Simulation summary

PbV2O6 [C2/m], at 300 K
functional: r2SCAN+rVV10
lattice thermal conductivity along the b axis: 4.0 W/(m K)

Ti2SnPtS8 [No. 10]
functional: DFT (LDA)
calculated band-gap energy: 0.00 eV